First-principles data

Pm2O3 [P-3m1] | DFT (PBEsol) | volume of the conventional unit cell (5 atoms): 73.30 Å³ | volume per atom: 14.66 Å³
Ga5YN6 [Cm] | PET-OMat-S (machine-learned potential) | volume of the conventional unit cell (24 atoms): 306.8 Å³ | volume per atom: 12.78 Å³
Pt3Au2 [R-3m] | r2SCAN meta-GGA | volume of the conventional unit cell (hexagonal axes, 15 atoms): 242.1 Å³
CsYHgSe3 [Cmcm] | r²SCAN+rVV10 | volume of the conventional unit cell: 742.6 Å³ | number of atoms in the cell: 24
SrIrGe3 [I4mm] | HSE06 hybrid DFT | volume of the conventional unit cell: 201.7 Å³ | number of atoms in the cell: 10
KNiP3O9 [R3] | CHGNet 0.3.0 (machine-learned potential) | volume of the conventional unit cell (hexagonal axes): 637.5 Å³ | number of atoms in the cell: 42
Cu3Mo13 [Amm2] | r2SCAN meta-GGA | volume of the conventional unit cell (Z = 2): 481.0 Å³
TaW2 [Cmcm] | HSE06 hybrid DFT | volume of the conventional unit cell (Z = 4): 197.1 Å³ | volume per atom: 16.42 Å³